Computed values

Crystal; Symmetry; Case; Functional; Remark; Highest optical phonon frequency at Γ [cm^-1]
YRhS; F4̄3m; -; DFT-PBEsol; without LO-TO splitting; 213
ThCN; C2/m; -; DFT-r2SCAN; without LO-TO splitting; 1895
CaBeSi; F-43m; -; HSE12s; without LO-TO splitting; 357
Ag3PdNi; P2/m; -; DFT-r2SCAN; "doubtful; without LO-TO splitting"; 225
marcasite-type RuAs2; Pnnm; -; DFT-r2SCAN; without LO-TO splitting; 302
LaY(AsO₄)₂; I4̄; -; DFT-r2SCAN; without LO-TO splitting; 829
InGa₄P₃As₂; I4̄m2; -; DFT-PBEsol; without LO-TO splitting; 360
In₂ZrH₆; P3̄m1; -; r²SCAN+rVV10; without LO-TO splitting; 1368
EuFCl; P4/nmm; -; DFT-HSE06; without LO-TO splitting; 304
Pd₃In; Pm3̄m; ε_[001] = +2%, uniaxial; DFT-HSE06; without LO-TO splitting; 195
WMoSe4; Cmm2; -; r²SCAN+rVV10; without LO-TO splitting; 341
Be₄SO₃; Amm2; -1% (001) biaxial strain; DFT-PBEsol; without LO-TO splitting; 910